First-principles data

According to HSE06 hybrid DFT, β-HfMo2O8 [C2/c] has a calculated E$_g$^dir of 4.45 eV.
At the r2SCAN+rVV10 level, In2ThBr6 [C2/c] shows a calculated E$_g$^dir of 2.99 eV and a calculated band gap including spin-orbit coupling of 2.88 eV.
At the HSE06 hybrid DFT level, monoclinic AmFr$_2$Cl$_8$ [C2/m, #12] shows a calculated E$_g$^dir of 2.11 eV.
At the HSE06 hybrid DFT level, triclinic SnFe$_2$RbBr$_8$ [P1, #1] shows a calculated E$_g$^dir of 2.08 eV and a calculated band gap including spin-orbit coupling of 2.06 eV.
According to HSE06 hybrid DFT, monoclinic RuCsP$_2$O$_7$ [C2, #5] has a calculated E$_g$^dir of 2.54 eV.
According to HSE06+D3, orthorhombic Ag$_2$BaS$_2$ [Pnma, #62] has a calculated E$_g$^dir of 1.45 eV, a calculated band gap including spin-orbit coupling of 1.44 eV, a calculated density of 6.23 g/cm^3 and an E$_{compound}$ − E$_{competing}$ phases of -13 meV per atom.
According to r2SCAN+rVV10, triclinic C$_6$H$_{14}$ClEuN$_{10}$O$_7$ [P$\bar{1}$, #2] has a calculated E$_g$^dir of 0.18 eV.
At the r2SCAN+rVV10 level, Cl8H2PaRb [P-1] shows a calculated E$_g$^dir of 2.94 eV and a calculated band gap including spin-orbit coupling of 2.79 eV.